Computed values

When Pd₃Zr₃Sb₄ (I4̄3d, #220) (T/K = 600) is calculated with r2SCAN meta-GGA, the cutoff frequency for 50% of the phonon heat transport is 36 1/cm and the cutoff frequency for 90% of the phonon heat transport is 117 1/cm.
We ran r2SCAN meta-GGA on Sr2Zn2As3 (C2/m) (at 300 K) and found that its cutoff frequency for 50% of the phonon heat transport is 41 1/cm and its cutoff frequency for 90% of the phonon heat transport is 109 1/cm.
We ran r2SCAN meta-GGA on Ga₂YLaO₆ (Pmc2₁, #26) (T/K = 300) and found that its cutoff frequency for 50% of the phonon heat transport is 63 1/cm and its cutoff frequency for 90% of the phonon heat transport is 202 1/cm.
When V₂Mg₄O₉ (P3̄c1, #165) (T/K = 300) is calculated with r2SCAN meta-GGA, the cutoff frequency for 50% of the phonon heat transport is 93 1/cm and the cutoff frequency for 90% of the phonon heat transport is 219 1/cm.
When Cd₂Na₄Si₃O₁₀ (C2/c, #15) (T/K = 600) is calculated with r2SCAN meta-GGA, the cutoff frequency for 50% of the phonon heat transport is 49 1/cm and the cutoff frequency for 90% of the phonon heat transport is 207 1/cm.